Simulation summary

[r²SCAN] Ba3PbMgUO9 in P4/nmm: net moment = 0.00 μB/formula unit
[r²SCAN] PtPd8Nb2 in C2/m: total spin moment = 0.00 μB per formula unit
[r2SCAN+rVV10] AlLiRbCsH6 in F-43m: magnetic moment = 0.00 μB/formula unit
[GGA-PBEsol] CoCrP2 in Pmc21 (remark: other calculations of this phase find no net moment): net moment per formula unit = 0.85 μB
[rVV10] monoclinic CuO in C2/c: total magnetic moment per formula unit = 0.00 μB
[r²SCAN] eta-Fe6W6C: magnetic moment = 14.07 μB per formula unit
[r²SCAN] IrLuO4 in P21/c: magnetic moment = 0.00 μB/formula unit
[r2SCAN+D4] MoWS8 in P1: magnetic moment = 0.00 μB per formula unit
[r²SCAN] Na3KH4 in Pm-3m: magnetic moment per formula unit = 0.00 μB
[r²SCAN] YOBr in R-3m: magnetic moment per formula unit = 0.00 μB
[r2SCAN+rVV10] TbB in R-3m (remark: 4f moments left out; the magnetic order is undecided): total magnetic moment = 0.09 μB/formula unit
[HSE] BaZnHBO3 in P-6: net moment = 0.00 μB/formula unit